tetragonal InGa2 [I4/mmm] by DFT-PBEsol => cell volume V (Z = 2) 122.2 Å³
cubic In4As3P [P-43m] by MACE-MPA-0 (machine-learned potential) => cell volume V (8 atoms) 231.0 Å³
rhombohedral SrAg8In3 [R3m] by DFT (r2SCAN) => cell volume V (hexagonal axes) 749.9 Å³, number of atoms in the cell 36
Ru2FeSn [Fm-3m] by rev-vdW-DF2 => cell volume V (Z = 4) 236.7 Å³
HfP2Se7 [P1] by r2SCAN+rVV10 => cell volume V 264.6 Å³, number of atoms in the cell 10, volume per atom 26.46 Å³
L12 PtCu3 by DFT-PBE => cell volume V (4 atoms) 51.88 Å³
cubic LiMgMn6O8 [Fm-3m] by DFT (r2SCAN) => cell volume V (Z = 4) 652.2 Å³, volume per atom 10.19 Å³
cubic Cs2SiH6 [Fm-3m] by MS2 => cell volume V (Z = 4) 608.2 Å³
orthorhombic InHgO [Cmme] by DFT-PBE => cell volume V 283.9 Å³, number of formula units Z 4
orthorhombic CaSeO4 [Pmn21] by DFT (r2SCAN) => cell volume V (12 atoms) 170.3 Å³, volume per atom 14.19 Å³
orthorhombic SrSn [Cmcm] by DFT (r2SCAN) => cell volume V 279.0 Å³, number of atoms in the cell 8, volume per atom 34.88 Å³
cubic Li2AuTl [F-43m] by DFT-PBE => cell volume V 295.5 Å³, number of atoms in the cell 16, volume per atom 18.47 Å³